{"compound": "MgSc3O", "space_group": "Pm-3m, cubic", "method": "optB88-vdW", "enthalpy of formation [eV per atom]": -1.40}